DFT-PBEsol run on rhombohedral GaF3 finished: unit-cell parameter a = 4.987 angstrom, crystal density = 4.462 g/cc [experimental value: a = 5, c = 12.97 Å (VF3 type), density = 4.47 g/cm³ (rhombohedral)]
a learned potential, quasi-harmonic to first order, on a structure that the potential relaxed and DFT didn't run on Cu3ZnP2 (Pn-3m) finished: axial thermal expansivity (1/c)(dc/dT) at 300 K from an ML potential = 15.4 10⁻⁶/K
r2SCAN+rVV10 run on InLi5O4 (C2/m, monoclinic) finished: crystal density = 3.93 g/cc, cohesive energy = 4.21 eV atom⁻¹
DFT-r2SCAN run on Ta2NbRu (Fm-3m) finished: magnetization M = 0.0 Bohr magnetons per atom
DFT-PBEsol run on La2OSeS (Pmn21, orthorhombic) finished: crystal density = 5.767 g/cc, mean distance to the closest neighbouring atom = 2.581 angstrom, unit-cell parameter a = 4.097 angstrom, unit-cell edge length b = 15.91 angstrom, length of lattice vector c = 7.152 angstrom, average bond length from S to its 3 closest atoms = 2.853 angstrom
r2SCAN+D4 run on SbNH3Cl7 (P1, triclinic) finished: crystal density = 2.51 g/cc, decomposition energy (negative if stable) = 77 meV/atom
DFT-r2SCAN run on LaSr2N2Cl (P-3m1, trigonal) finished: magnetization M = 0.0 Bohr magnetons per atom
DFT-r2SCAN run on D022 NbAl3 (I4/mmm) (remark: doubtful) finished: Drude ħω_p (rms average over x, y and z) = 1.599 eV, bare in-plane plasma frequency ω_p,ab = 1.564 eV, Drude plasma frequency for light polarized along c = 1.665 eV, (ρλ)_c = 70.72 10⁻¹⁶ Ω m²
DFT-r2SCAN run on Ta3IrS6 (P6322, hexagonal) finished: mean atomic volume = 17 Å3/atom
DFT-PBE run on BaAl2 (P6/mmm) finished: calculated band gap E_g = 0.0 eV
DFT-HSE06 run on NaHTe (R3m, rhombohedral) finished: calculated smallest valence-to-conduction band separation at the same k-point = 3.23 eV
r2SCAN run on lithium-doped SnSe with a dopant concentration of 10^20.3 cm⁻³, grown at 700 °C and anion share 1 finished: log₁₀ of the free-hole density n_h in cm⁻³ = 20.50, acceptor depth = 0.000865 eV, log10(compensating charge concentration [cm^-3]) = 16.24, log10 concentration at the solubility limit (at./cm³) = 20.42, supersaturation in energy terms = -0.0379 eV